DFT results

When wolframite-type gallium tantalate (010) (film thickness 5.6 Å) is calculated with r²SCAN+rVV10 (remark: doubtful: the cells may differ in a second way, such as a distortion that only some of them made, so their differences needn't come from the stated change), the surface energy is 0.99 J/m².

When monoclinic sodium manganese dioxide is calculated with r²SCAN+U, the rms displacement at 298 K (Na, a) is 0.097 Å, the rms displacement at 298 K (Na, b) is 0.090 Å, the rms displacement at 298 K (Na, c) is 0.093 Å, the rms displacement at 298 K (Mn, a) is 0.078 Å, the rms displacement at 298 K (Mn, b) is 0.055 Å and the rms displacement at 298 K (Mn, c) is 0.079 Å.

We ran r²SCAN on Ca2AgAl3 (P6_3/mmc, hexagonal) and found that its volume is 21.0 Å³ per atom.

When Sr2CrNbO6 (C2/m, monoclinic) is calculated with r²SCAN+U, the rms displacement at 298 K (Sr, a) is 0.082 Å, the rms displacement at 298 K (Sr, b) is 0.086 Å, the rms displacement at 298 K (Sr, c) is 0.080 Å, the rms displacement at 298 K (Cr, a) is 0.053 Å, the rms displacement at 298 K (Cr, b) is 0.052 Å and the rms displacement at 298 K (Cr, c) is 0.052 Å.